First-principles data

r2SCAN run on rhombohedral O3SeY3 in R-3 finished: maximum polar-mode LO frequency ωLO = 554 cm-1
r2SCAN run on Zr2RhGe2 in C2/m finished: NN Rh–Ge separation = 2.41 Å, NN Zr–Ge separation = 2.75 Å
r2SCAN+rVV10 run on cubic tristrontium aluminate finished: formation energy from the elements = -3.27 eV/atom [experimental value: formation enthalpy -844.79 kcal/mol (298 K)]
r2SCAN run on tetragonal NPtSc2Ti in P4/mmm finished: average volume per atom = 15.5 A^3/atom
HISS run on orthorhombic Ga2O4V in Imma, point defect Nb_V, 1 in 4 finished: total spin moment per cell = 0.111 Bohr magnetons, largest on-site spin moment = 2.378 Bohr magnetons
vdW-DF3-opt1 run on rhombohedral zirconium ditelluride in R-3m (remark: without LO-TO splitting) finished: highest Γ-point phonon frequency = 210 cm-1
HSE06 + spin-orbit coupling run on monoclinic C2H6BaN8O4 in C2/c, electron transport finished: Seebeck coefficient at 300 K and a carrier concentration of 1e+18 cm⁻³ = -713 μV/K, Seebeck coefficient at 300 K and a carrier concentration of 1e+19 cm⁻³ = -514 μV/K, Seebeck coefficient at 300 K and a carrier concentration of 1e+20 cm⁻³ = -316 μV/K, Seebeck coefficient at 300 K and a carrier concentration of 1e+21 cm⁻³ = -120 μV/K
r2SCAN+rVV10 run on orthorhombic PSiSn in Cmcm finished: N(EF) with SOC = 0.16 per eV per atom
AM05 run on tetragonal Mg3Te5Zn2 in I-4m2 finished: orientationally averaged electronic relative permittivity εr,∞ = 6.718, zero-frequency electronic refractive index (directional average) = 2.592, double refraction (ne − no) = -0.057
r2SCAN+U run on cubic Cl3FeMn7O10 in Fm-3m finished: bulk modulus B0 = 136 GPa
r2SCAN+rVV10 run on cubic EuHgKSb in F-43m finished: magnetization M = 1.75 Bohr magnetons per atom
PBEsol run on monoclinic CdCu2SSiTe3 in Cm (remark: doubtful) finished: effective mass of electrons = 0.08 m₀
r2SCAN+rVV10 run on rhombohedral PtTe(0001) with a hexagonal Nb3Se4(10-10) overlayer finished: work of separation (WoS) = 1.02 J m-2, minimum atom–atom distance between film and substrate = 2.87 Å, contact potential difference (CPD) = -1.18 eV
r2SCAN run on tetragonal Ag2La2O2SSe in P4mm (remark: signs depend on the cell's orientation) finished: r33 = 0.90 pm/V, r51 = 0.15 pm/V, r13 = -0.11 pm/V
r2SCAN run on Hg6S5Se in Pmm2 finished: density = 7.505 g/cm³, average nearest-neighbor distance = 2.571 Å, lattice parameter a = 4.218 Å, cell parameter along the b axis = 12.67 Å, c-axis lattice parameter = 5.972 Å, average of the 4 shortest interatomic distances from the Hg site = 2.586 Å
r2SCAN run on rhombohedral H3S2Zr2 in R3m finished: formation energy from the elements = -1.06 eV/atom
r2SCAN+rVV10 run on rhombohedral Cs3Se8SnU3 in R-3m finished: magnetization M = 0.47 Bohr magnetons per atom
PET-OMat-S (machine-learned potential) run on tetragonal AuFe2Ta3 in P4/mmm finished: average volume per atom = 15.4 A^3/atom
r2SCAN+U+rVV10 run on monoclinic Br8CeFe2 in C2/m finished: largest magnetic moment from the spin density integrated over an atomic sphere = 3.54 Bohr magnetons
r2SCAN run on tetragonal Ca2PtZn7 in P-4m2 finished: mean Ca Bader volume = 14.2 Å^3, mean Pt Bader volume = 25.7 Å^3, mean Zn Bader volume = 18.4 Å^3
r2SCAN run on monoclinic Pd8Pt2Te in C2/m (remark: metallic, and in good metals electrons carry most of the heat) finished: Pugh's ductility index (B/G) = 4.71, longitudinal sound velocity = 4.23 km/s, transverse wave speed cT = 1.72 km/s, average sound velocity = 1.95 km/s, T_Debye = 232 K, theoretical minimum κL = 0.69 W/(m K)
r2SCAN+U run on monoclinic MnO6TeZn2 in C2/c, at 600 K finished: median free path of the heat carriers = 45 nm, thermal-conductivity-weighted median phonon group velocity = 2.9 km/s, median relaxation time of heat-carrying phonons = 11 ps
r2SCAN+SOC run on Ta2NbN3 in Cm finished: theoretical energy gap = 0.00 eV
r2SCAN+rVV10 run on anti-Th3P4-type Bi3Pr4 finished: mean Pr Bader volume = 25.1 Å^3, mean Bi Bader volume = 43.0 Å^3